Computed values

GGA-PBEsol gives orthorhombic Co3Pd3In2Sn2 [Pmm2] (remark: another spin order may be lower) a magnetic moment of 2.55 μB per formula unit.